First-principles data

| compound | symmetry | case | functional | remark | result |
|---|---|---|---|---|---|
| Mg2HfAu3 | P4/mmm | - | DFT (r2SCAN) | - | volume 18.1 Å³/atom |
| BaMnGa2Ge | P4/mmm | (100) in-plane biaxial strain of +2.4% | DFT (r2SCAN) | without LO-TO splitting | highest zone-center phonon 316 cm-1 |
| Ca2Mg3Rh2 | C2/m | - | DFT (r2SCAN) | - | states at the Fermi level 0.48 per eV per atom |
| Y2HfIr4Ga3 | P-4m2 | - | DFT (r2SCAN) | - | shear modulus 28.9 GPa; Young's modulus 81.5 GPa; Poisson ratio 0.41; density 11.8 g/cm³; hydrostatic bulk modulus 144 GPa |
| K2CaCoF6 | P2/m | - | r2SCAN+U | - | formation energy -3.19 eV/atom |
| copper containing dissolved arsenic at 400 kelvin | - | - | DFT (r2SCAN) | - | free energy of segregation to grain boundaries -0.662 eV; segregation energy at the deepest site -0.862 eV; volume added per dissolved atom 5.12 Å³ |
| Nd2MoTe4O14 | P-1 | - | r2SCAN shifted to the HSE06 gap | 4f levels left out | onset of direct absorption at 1 per μm 4.75 eV; calculated onset above band gap 0.33 eV; onset of direct absorption at 10 per μm 5.03 eV; direct absorption at 589 nm 0.00 per μm; efficiency of an ideal solar cell 0.5 μm thick by direct absorption 0.0 % |
| La2AgAuSi2 | P-6m2 | - | DFT (r2SCAN) | metallic, and in good metals electrons carry most of the heat | bulk over shear modulus 1.94; longitudinal sound speed 4.42 km/s; transverse sound speed 2.44 km/s; mean sound speed 2.72 km/s; Debye temperature 283 K; minimum lattice thermal conductivity 0.63 W/(m K) |
| MoMnPt2 | P4/mmm | - | DFT (r2SCAN) | - | shear modulus 128 GPa; Young's modulus 321 GPa; Poisson ratio 0.26; density 15 g/cm³; hydrostatic bulk modulus 221 GPa; universal anisotropy index 0.39 |
| Y5Ru4Cu | P4/mmm | 99Ru Mössbauer resonance | DFT (r2SCAN) | - | mean isomer shift against Ru metal -0.17 mm/s |
| Ba5Bi2OTe | P4/mmm | - | DFT-PBEsol | - | lowest optical phonon at the zone centre (negative if imaginary) -63.95 cm⁻¹ |
| ZrMnCo2Ir2Al2 | P-4m2 | - | DFT (r2SCAN) | - | field gradient Vzz (Co) -1.29 ×10²¹ V/m²; quadrupole coupling size (Co) 13.1 MHz; highest NQR line (Co) 2.80 MHz |